{"formula": "MnPt5Zn4", "sg": "P4/mmm, #123", "xc": "DFT-HSE06", "magnetic moment [μB/atom]": 0.5}